- Ta5B6 (Cmmm), (111) surface: DFT (r2SCAN) surface energy 3.04 J/m²
- La2PdSe3 (Pnma), (100) surface: r2SCAN+rVV10 surface energy 0.78 J/m²
- Sr₂Cu₂S₃ (C2/m), (001) slab, outermost layer S, subsurface Cu: DFT (r2SCAN) surface energy 0.43 J/m²
- Tm2Ni2Sn (P4/mbm), (201) surface, ending in Ni over Tm: DFT (r2SCAN) surface energy 1.25 J/m²
- BiSb₃Se₆ (P2₁/m), (103̄) slab: r2SCAN+rVV10 surface energy 0.25 J/m²
- Zr₂Ti₅Al₁₃ (P4/mmm), (100) slab: DFT (r2SCAN) surface energy 1.72 J/m²
- Ba₁₆OsW₇O₄₀ (Cm), (001) slab: DFT (r2SCAN) surface energy 0.47 J/m²
- AgCu₃S₈ (R3̄), (62̄4̄5) slab: r2SCAN+rVV10 surface energy 0.61 J/m²
- RuP₄ (P4₁2₁2), (102) slab: DFT (r2SCAN) surface energy 1.47 J/m²
- Mg7CdZn16S24 (Pm), (11-1) surface: DFT (r2SCAN) surface energy 0.52 J/m²
- SiP₂O₇ (P2₁/c), (111) slab: r2SCAN+rVV10 surface energy 1.34 J/m²
- Sc₂C (P3̄m1), (101̄0) slab, 14.2-Å-thick slab: MS-PBEl (remark: doubtful: it includes the strain energy of another functional's geometry) surface energy 1.55 J/m²
- Cd₄Te₃S (P4̄m2), (114) slab: r2SCAN+rVV10 surface energy 0.38 J/m²
- orthorhombic AgInS₂, (010) slab, outermost layer AgInS₂, subsurface AgInS₂: DFT (r2SCAN) surface energy 0.42 J/m²
- Tl₁₀Sr₉O₁₄ (C2/m), (201̄) slab: DFT (r2SCAN) surface energy 0.08 J/m²
- Ni₄Pt (I4/m), (101) slab: DFT (r2SCAN) surface energy 2.30 J/m²
- Sc4BiS2 (Cmcm), (130) surface, ending in Bi over Sc: DFT (r2SCAN) surface energy 0.73 J/m²
- BaIn₄Se₇ (Pc), (001) slab: r2SCAN+rVV10 (remark: may be polar) surface energy 0.45 J/m²
- Rh (R-3m), (0001) surface, 4.4 Å film: MEAM (force field) surface energy 2.55 J/m²
- CeCu2Zn3 (P6/mmm), (10-10) surface: DFT (r2SCAN) surface energy 1.22 J/m²
- ScIrGe (Pnma), (112) slab: DFT (r2SCAN) surface energy 1.70 J/m²
- anti-Th3P4-type Tb₄Bi₃, (110) slab, outermost layer a half-occupied layer of Tb, subsurface Bi: r2SCAN+rVV10 surface energy 1.12 J/m²
- Ti2VN3 (P21/m), (010) surface, 4.4 Å film: PET-OMAD-S (machine-learned potential) surface energy 2.86 J/m²
- ThRhSi₃ (I4mm), (112) slab: DFT (r2SCAN) surface energy 1.36 J/m²